Computed values

compound & symmetry & case & functional & remark & result \\
\hline
orthorhombic Ba2 Ga2 Si2 Sr1 & Immm & - & r²SCAN & - & volume 29.2 Å³/atom \\
monoclinic Ca2 Ge1 Pd6 & C2/m & - & r²SCAN & - & volume 18.0 Å³/atom \\
cubic Pt1 Si1 Ti1 & F-43m & - & r²SCAN & - & lowest optical phonon at the zone centre (negative if imaginary) 256.7 cm⁻¹; mean lattice thermal conductivity at 300 K 28.78 W/(m K); mean lattice thermal conductivity at 300 K with a single isotope of each element 30.16 W/(m K) \\
sillenite Bi12GaO20 & - & - & r²SCAN & - & elastic constant (C11) 123 GPa; elastic constant (C12) 28.6 GPa; elastic constant (C44) 20.4 GPa \\
triclinic Li4 O5 W1 & P-1 & - & r²SCAN & - & isochoric specific heat at 298 K 0.632 J/(g K) \\
tetragonal manganese distannide & I4/mcm & - & r²SCAN & - & interband ε2 (0.5 eV) 116; interband ε2 (0.75 eV) 78; interband ε2 (1 eV) 63; interband ε2 (1.25 eV) 52; interband ε2 (1.5 eV) 47; interband ε2 (2 eV) 30 \\
tetragonal Co1 Ir1 Si2 Ta2 & P-4m2 & - & LDA & doubtful: it includes the strain energy of another functional's geometry & formation energy -0.70 eV/atom \\
orthorhombic Br3 Li6 N1 & Ibca & bromine antisite on the nitrogen site (BrN), position 8a, x/a = 0, y/b = 0, z/c = 0 & r2SCAN with HSE06 band edges & further charges may be stable & transition level above valence band (+2/+1) 2.67 eV; transition level below conduction band (+2/+1) 0.81 eV; transition level above valence band (+1/0) 3.29 eV \\
Sr(111) on Al-ended Ti2AlN(0001) (211 MAX structure) & - & - & r2SCAN+rVV10 & - & work of separation 1.67 J/m²; contact angle 0 degrees; spacing 2.69 Å \\
orthorhombic Al1 Ba1 Sn3 Sr1 Zn4 & I212121 & - & LDA & doubtful: it includes the strain energy of another functional's geometry & energy of mixing from Ba2Zn4AlSn3 and Sr2Zn4AlSn3 in the P-4m2 structure 3.467 meV/atom \\
orthorhombic Ba2 In1 Pt1 & Amm2 & - & r²SCAN & - & permittivity at 633 nm (ε1) -0.06; permittivity at 633 nm (ε2) 14 \\
monoclinic Ag2 Mg2 O6 Se1 & C2/m & - & r²SCAN & - & elastic constant (C11) 208 GPa; elastic constant (C12) 57.6 GPa; elastic constant (C13) 27.2 GPa; elastic constant (C22) 198 GPa; elastic constant (C23) 28.6 GPa; elastic constant (C33) 249 GPa \\